Computed values

Q: What does r2SCAN give for amorphous tantalum hafnium barium oxide (Ta0.63Hf0.27Ba0.1O2.215) (remark: a learned potential made the glass)?
A: The total dielectric constant (electronic + ionic) is 17.757.